Computed values

Q: What does DFT (PBEsol) give for V3AlC2 in P63/mmc?
A: The frequency of the lowest Γ-point optical mode (negative values denote imaginary frequencies) is 84.58 cm-1, the e-ph resistivity at 300 K (I ∥ ab) is 16.02 μΩ-cm, the c-axis resistivity due to electron-phonon scattering at 300 K is 50.73 μΩ-cm, the λ is 0.250 and the electron mean free path λ (300 K) is 7.611 nm.

Task: estimate the SOGGA11 result for cubic NiSiP in F-43m.
Answer: frequency of the lowest Γ-point optical mode (negative values denote imaginary frequencies) 190.8 cm-1

Q: What does PET-MAD-S 1.6 (machine-learned potential) give for orthorhombic LaYCuGe in Amm2?
A: The frequency of the lowest Γ-point optical mode (negative values denote imaginary frequencies) is 92.85 cm-1.

Task: estimate the r2SCAN meta-GGA result for hexagonal Al<sub>5</sub>C<sub>3</sub>N in P6<sub>3</sub>mc.
Answer: frequency of the lowest Γ-point optical mode (negative values denote imaginary frequencies) 84.73 cm-1, relative permittivity ε<sub>r</sub> (electronic contribution, averaged over directions) 6.477 and static refractive index n(0) averaged over directions 2.545